| Formula | Symmetry | Case | Theory | Remark | Result |
|---|---|---|---|---|---|
| monoclinic Ni2PdBi4 | C2/m, No. 12 | - | r2SCAN | - | width of the hyperbolic region 0.00 eV; avg. Im ε_inter for λ from 800 to 2500 nm 52 |
| In3ThCl7 | Cm | - | r2SCAN+rVV10 | - | mh* (∥ b) 0.83 mₑ; hole effective mass at 2° from [10−1] 1.6 mₑ; hole effective mass at 17° from [101] 2.8 mₑ |
| C2H8CaO6P2 | C2/c | - | r2SCAN+rVV10 | - | average volume per atom 10 Å³/atom |
| orthorhombic CsOsO3N | Pnma, No. 62 | - | r2SCAN | - | density ρ 5.16 g/cm3; E_hull (compound itself excluded from the hull) 112 meV per atom; crystal binding energy relative to isolated atoms 4.76 eV per atom |
| Na2Mn2VSe6 | C2/m | - | r2SCAN | - | electronic density of states at the Fermi level N(EF) 0.16 per eV per atom |
| Ca2Rh2Sn | Immm | - | r2SCAN | - | PDOS(EF) of calcium 3d orbitals per eV per atom of Ca 0.27; PDOS(EF) of rhodium 4d orbitals per eV per atom of Rh 0.68; PDOS(EF) of tin 5s orbitals per eV per atom of Sn 0.058; PDOS(EF) of tin 5p orbitals per eV per atom of Sn 0.76 |
| cubic ScMgCuAu | F-43m, No. 216 | - | r2SCAN | - | CIE L* 75; CIELAB a* (+ red, − green) 7; b* value 10; CIE 1976 a,b chroma 12 |
| cubic LaRuAl3 | Pm-3m, No. 221 | - | PBEsol | - | bulk elastic modulus 96 GPa |
| TiN(001) deposited on LiTaO3(10−10) (lithium niobate structure) | - | - | r2SCAN+rVV10 | this method failed a lab check: a work of adhesion's change between two substrates | interfacial work of separation 1.16 J/m2; work of adhesion (capped at twice the metal surface energy) 1.16 J/m2; contact angle θ 110 ° |
| rhombohedral K2TlPu3O12 | R-3m, No. 166 | - | r2SCAN | - | mn* parallel to the (001) plane 1.6 mₑ |
| CoPtxSn1−xF6 (x = 0.25) | R-3, No. 148 | random solid solution | r2SCAN+U | - | average volume per atom 13 Å³/atom |
| hexagonal C(0001) grown on Mg2V2O7(001) | - | - | r2SCAN+rVV10 | - | shortest interatomic distance across the interface 3.01 Å; dipole-induced potential shift at the interface -0.337 eV |
| orthorhombic Sn3O4 | Pbam, No. 55 | mobile holes (h⁺) | r2SCAN + spin-orbit coupling | The undoped crystal's own electrons and holes change the coefficient by 10 μV/K or more up to 10¹⁸ per cm³ at 900 K, and the second set's often at heavier doping and lower temperature too. Those values hang on the gap, and on giving electrons and holes the same relaxation time. r2SCAN usually makes a gap too narrow. HSE06 gives these bands a gap of 1.77 eV | thermopower at room temperature for a doping level of 1e+18 cm⁻³ 541 μV K⁻¹; thermopower at room temperature for a doping level of 1e+19 cm⁻³ 345 μV K⁻¹; thermopower at room temperature for a doping level of 1e+20 cm⁻³ 163 μV K⁻¹; thermopower at room temperature for a doping level of 1e+21 cm⁻³ 46 μV K⁻¹ |
| tetragonal TiSi4C5 | I-4, No. 82 | +2.4% isotropic strain within the (001) plane | r2SCAN | - | min. optical phonon freq. at Γ (imag. as negative) 296.2 cm-1; mean clamped-ion dielectric constant 8.899; long-wavelength index of refraction (isotropic average) 2.983; ne − no -0.043 |
| orthorhombic Sc3InO | Pmmm, No. 47 | - | MS2 | - | average volume per atom 18 Å³/atom |
| hexagonal Mg3(BO3)(OH)3 | P63/m, No. 176 | - | r2SCAN | - | B/G ratio 1.73; longitudinal elastic wave velocity (vl) 8.60 km/s; shear-wave speed cs 4.92 km/s; Debye sound velocity vD 5.46 km/s; TD 796 K; minimal lattice thermal conductivity (k_min) 2.5 W/(m K) |